We ran MACE-MPA-0 (machine-learned potential) on SnZn₄Te₅ (space group #44) and found that its lowest ω_opt(Γ) (< 0 if imaginary) is 14.73 1/cm. When La4PdGa (space group C2/c) is calculated with DFT-r2SCAN, the color coordinate L* is 84, the colour parameter a* is -2, the CIE b* is 5 and the chroma C* is 5. We ran DFT-PBEsol on Mn₃Co₃Ni₂ (space group #71) ((100) in-plane biaxial strain of +2%) and found that its lattice constant a is 2.840 Å, its lattice parameter b is 3.945 Å, its c-axis lattice parameter is 15.71 Å, its calculated density is 8.658 g/cc, its ⟨dNN⟩ is 2.410 Å and its smallest first-neighbour distance of manganese is 2.394 Å. When MgPt3Cu2 (space group Cmmm) is calculated with DFT-r2SCAN, the D(EF) with spin-orbit interaction is 0.44 per eV per atom and the E_coh with spin-orbit coupling is 4.56 eV/atom. We ran DFT-r2SCAN on MoFe (space group #166) and found that its net magnetic moment μ is 0.0 Bohr magnetons per atom. We ran DFT-HSE06 on Ni₂PdF₆ (space group #136) and found that its largest sphere-integrated Ni moment magnitude is 1.75 Bohr magnetons and its largest sphere-integrated Pd moment magnitude is 1.46 Bohr magnetons. When amorphous Ge27Sb25Ga17Te31 is calculated with r²SCAN with HSE06's shift (remark: a learned potential made the glass; this method failed a lab check: Tauc gap, between like materials), the computed optical gap E_opt from Tauc extrapolation is 0.424 eV. When Li3(SO3)(OH) (space group P21/m) is calculated with r²SCAN+rVV10, the energy offset between the first and second valence bands is 0.35 eV. We ran r²SCAN+rVV10 on the Pt (110)/single-layer SnS₂ junction (remark: the sheet didn't stay whole) and found that its energy per unit area to separate the interface into unrelaxed slabs is 2.205 J m⁻², its interlayer spacing at the contact is 1.90 Å and its work function Φ of the contact is 5.458 eV. We ran DFT-r2SCAN on YBC (space group #63) and found that its cell volume per atom is 13 Å³/atom. We ran BEEF-vdW on Pd₃Ag₄ (space group #71) and found that its cell volume per atom is 17 Å³/atom. We ran r²SCAN with HSE06 band edges on a film of Ir on CdS (10-10) (remark: this method failed a lab check: a barrier's change between two contacts on one III–V crystal; this method failed a lab check: a barrier's change between two nitrides or other such compounds on Si or Ge) and found that its n-type Schottky barrier height is -0.0806 eV and its p-type Schottky barrier height is 2.24 eV. We ran r²SCAN+rVV10 on LaGdH₂I₄ (space group #187) and found that its mean net atomic charge of La from Bader analysis is 1.80 e, its mean net atomic charge of Gd from Bader analysis is 1.84 e, its mean net atomic charge of H from Bader analysis is -0.62 e and its mean net atomic charge of I from Bader analysis is -0.60 e. We ran DFT-r2SCAN on InZrF₅ (space group #14) and found that its mean net atomic charge of In from Bader analysis is 0.94 e, its mean net atomic charge of Zr from Bader analysis is 2.91 e and its mean net atomic charge of F from Bader analysis is -0.77 e. We ran r²SCAN+D3(BJ) on CaH₂S₂ (space group #164) and found that its cell volume per atom is 19 Å³/atom. We ran DFT-r2SCAN on ZrNb₃Ga₂C₂ (space group #156) (remark: metallic, and in good metals electrons carry most of the heat) and found that its B/G is 1.63, its compressional wave velocity is 6.57 km/s, its transverse elastic wave velocity vt is 3.82 km/s, its average acoustic velocity is 4.24 km/s, its Debye temperature TD is 512 K and its κL,min is 1.3 W m-1 K-1.